{"compound": "LiZrIrSn", "space_group": "F-43m", "method": "mBEEF", "energy of formation [eV per atom]": -0.91}
{"compound": "AgPdPt2O6", "space_group": "Cmmm", "method": "DFT (r2SCAN)", "Curie Weiss temperature [K]": 102}